DFT results

r2SCAN predicts that CaRuRhSi2 in I-4m2, no. 119 has a magnetic moment of 0.00 μB/formula unit.

r2SCAN predicts that FePtGa2 in P21, no. 4 has a magnetic moment of 2.3 μB per formula unit.

HSE06 gives CuSnZnMnSe4 in C2, no. 5 (remark: another spin order may be lower) a magnetic moment per formula unit of 4.07 μB.

r2SCAN gives Co5Si in P4/mmm, no. 123 a magnetic moment per formula unit of 7.65 μB.

PBE gives Ti4Nb3Sn in Im-3m, no. 229 a magnetic moment of 0.00 μB per formula unit.

r2SCAN gives CaGe(BO3)2 in P-31c, no. 163 a magnetic moment of 0.00 μB/formula unit.

vdW-DF-cx predicts that Fe2Bi2O7 in C2/m, no. 12 (remark: another spin order may be lower) has a net moment of 6.00 μB/formula unit.

LDA gives VHfSSe3 in P3m1 (remark: another spin order may be lower) a total spin moment of 0.90 μB per formula unit.

r2SCAN gives KZnGaAs2 in P3m1 a magnetic moment of 0.00 μB/formula unit.

r2SCAN predicts that Ni3VTe4 in P-3m1 has a magnetic moment of 1.41 μB/formula unit.

r2SCAN predicts that ZnSeS2 in Ama2 has a total magnetic moment per formula unit of 0.00 μB.

r2SCAN+rVV10 predicts that LiMnF5 in Pmmn, no. 59 has a net moment of 0.00 μB/formula unit.

r2SCAN+rVV10 gives CrSe3 in P21/m, no. 11 a total spin moment per formula unit of 0.00 μB.

LDA gives YZrFe2Co2 in Imm2, no. 44 (remark: another spin order may be lower) a magnetic moment of 4.29 μB/formula unit.

OFR2 gives NpF3 in P63/m, no. 176 (remark: another spin order may be lower) a total magnetic moment of 4.0 μB per formula unit.

PBE gives Mn3SnN in R-3m, no. 166 a total spin moment of 0.00 μB/formula unit.